V3LaO9 (space group No. 11)
functional: r2SCAN
isochoric heat capacity (50 K): 43 J/(mol K)
isochoric heat capacity (100 K): 107 J/(mol K)
isochoric heat capacity (200 K): 190 J/(mol K)
isochoric heat capacity (298 K): 235 J/(mol K)
isochoric heat capacity (600 K): 292 J/(mol K)
isochoric heat capacity (1000 K): 312 J/(mol K)

BaAs2P (space group No. 12)
functional: r²SCAN+rVV10
vibrational entropy (50 K): 21.6 J/(mol K)
vibrational entropy (100 K): 57.2 J/(mol K)
vibrational entropy (200 K): 110.0 J/(mol K)
vibrational entropy (298 K): 146.0 J/(mol K)
vibrational entropy (600 K): 212.8 J/(mol K)
vibrational entropy (1000 K): 263.2 J/(mol K)